At the r2SCAN level, NaAuSb (P63/mmc) (remark: the magnetic order is undecided) shows a net magnetic moment of 0.5 μB/formula unit.

According to PBEsol, tetragonal perovskite calcium manganite has a net magnetic moment of 0.00 μB/formula unit.

According to r2SCAN, Mg2Al2Te2Se3 (P-3m1) has a net magnetic moment of 0.00 μB/formula unit.

At the r2SCAN level, Ba3NiO4 (R-3c) shows a net magnetic moment of 2.0 μB/formula unit.

At the r2SCAN+rVV10 level, In2Te (Pnma) shows a net magnetic moment of 0.00 μB/formula unit.

According to r2SCAN, Cd3Se2S (Cc) has a net magnetic moment of 0.00 μB/formula unit.

At the AM05 level, NiGaPb2O6 (R3) (remark: another spin order may be lower) shows a net magnetic moment of 2.13 μB/formula unit.

At the r2SCAN level, NiTi4BN4 (P4/nmm) shows a net magnetic moment of 0.00 μB/formula unit.